DFT results

According to r²SCAN, BaAcNpO6 (space group P-31c) has a unit-cell volume of 335.2 Å³, a number of atoms in the cell of 18 and a volume per atom of 18.62 Å³.

At the GGA-PBEsol level, Ag₂Sb₂SeS₅ (space group Cm) shows a unit-cell volume of 480.4 Å³ and a number of formula units Z of 2.

According to PET-OMat-S (machine-learned potential), FeCoPt₂Ni₄ intermetallic (space group P4̄m2) has a unit-cell volume (Z = 2) of 195.0 Å³.

According to EAM (force field), TiTa₂W₂Mo₄ intermetallic (space group C2/m) has a unit-cell volume of 294.1 Å³ and a number of atoms in the cell of 18.

At the GGA-PBEsol level, Cd₂HgS₂Te (space group Imm2) shows a unit-cell volume of 332.5 Å³, a number of atoms in the cell of 12 and a volume per atom of 27.70 Å³.

According to r²SCAN, In₂GaP₂Sb (space group Cm) has a unit-cell volume of 318.9 Å³, a number of atoms in the cell of 12 and a volume per atom of 26.58 Å³.

According to MACE-MPA-0 (machine-learned potential), RuNiSi2 (space group Pmn21) has a unit-cell volume (Z = 2) of 104.5 Å³.

According to SevenNet-l3i5 (machine-learned potential), the tantalum niobium nitride TaNbN₂ (space group P321) has a unit-cell volume of 140.5 Å³, a number of atoms in the cell of 12 and a volume per atom of 11.71 Å³.

At the rVV10 level, Cd₃S₂Se (space group Immm) shows a unit-cell volume (12 atoms) of 264.7 Å³ and a volume per atom of 22.06 Å³.

At the EAM (force field) level, η2-AlCu (space group C2/m) shows a unit-cell volume (20 atoms) of 268.8 Å³ and a volume per atom of 13.44 Å³.

At the GGA-PBE level, B1 hafnium mononitride shows a unit-cell volume (Z = 4) of 93.86 Å³.

At the r²SCAN level, InHCl (space group I4/mmm) (remark: doubtful: two programs disagree under PBEsol) shows a unit-cell volume (Z = 4) of 324.9 Å³.

According to r²SCAN, Zr₆PdZn intermetallic (space group Pm3̄) has a unit-cell volume (8 atoms) of 164.6 Å³.

According to r²SCAN, the calcium scandium selenide Ca₂ScSe₃ (space group Fddd) has a unit-cell volume of 2282 Å³ and a number of atoms in the cell of 96.

According to GGA-PBEsol, β-Ag2Te (space group P21/c) has a unit-cell volume (Z = 4) of 261.0 Å³ and a volume per atom of 21.75 Å³.

According to r²SCAN, the cesium chromium plutonium oxide CsCrPuO₆ (space group Imma) has a unit-cell volume of 552.6 Å³ and a number of formula units Z of 4.

At the PBE+D3(BJ) level, MoSSe (space group P63mc) shows a unit-cell volume of 110.6 Å³, a number of formula units Z of 2 and a volume per atom of 18.43 Å³.

At the mBEEF level, WVGe (space group P4/nmm) shows a unit-cell volume of 84.91 Å³, a number of formula units Z of 2 and a volume per atom of 14.15 Å³.

According to r²SCAN, Lu4Zr3O12 (space group P-1) has a unit-cell volume (19 atoms) of 243.6 Å³ and a volume per atom of 12.82 Å³.

At the MACE-MPA-0 (machine-learned potential) level, HfGa intermetallic (space group P6̄m2) shows a unit-cell volume of 39.27 Å³ and a number of atoms in the cell of 2.

At the r²SCAN level, BaBeO2 (space group I-42d) shows a unit-cell volume of 201.9 Å³ and a number of atoms in the cell of 16.

According to vdW-DF-cx, rock-salt rubidium chloride has a unit-cell volume of 286.1 Å³ and a number of atoms in the cell of 8.

According to r²SCAN, Rh₂Pt intermetallic (space group Immm) has a unit-cell volume (6 atoms) of 85.44 Å³.

According to LDA, BaPbPI (space group Pmm2) has a unit-cell volume (4 atoms) of 177.3 Å³.

According to PET-OMat-S (machine-learned potential), the magnesium zinc fluoride MgZnF₄ (space group I4₁/amd) has a unit-cell volume of 256.4 Å³, a number of formula units Z of 4 and a volume per atom of 10.68 Å³.

At the HSE06 level, the magnesium gallium tin oxide MgGa₂SnO₆ (space group R3) shows a unit-cell volume (hexagonal axes) of 310.5 Å³ and a number of formula units Z of 3.

At the r2SCAN-L level, Ta3Pd (space group Pm-3n) shows a unit-cell volume of 139.4 Å³ and a number of formula units Z of 2.

According to HSE06, GaIn₃As₂PSb (space group Pm) has a unit-cell volume of 223.8 Å³ and a number of atoms in the cell of 8.

According to LDA, In₄TeSe₂S (space group P3m1) has a unit-cell volume of 229.2 Å³, a number of atoms in the cell of 8 and a volume per atom of 28.65 Å³.

At the r²SCAN level, rock-salt ZrN (space group Fm-3m) shows a unit-cell volume of 96.55 Å³ and a number of formula units Z of 4.

According to r2SCAN+rVV10, La₃Si₂As₂ (space group R3̄m) has a unit-cell volume (hexagonal axes) of 544.5 Å³ and a number of atoms in the cell of 21.

According to r²SCAN, the bismuth iron oxide Bi₂Fe₂O₇ (space group Ima2) has a unit-cell volume (44 atoms) of 541.6 Å³.